Calculations on CaPbLa2O6 in P21/c, #14 with r²SCAN yield a weight fraction released as O2 in the first step of 1.3 %.

With r²SCAN, we obtain for bismuth metasilicate in Cmc21, #36 a weight fraction released as O2 in the first step of 3.0 %.

With r²SCAN, we obtain for K2Ba(O2)2 in C2/m, #12 a weight fraction released as O2 in the first step of 5.7 %.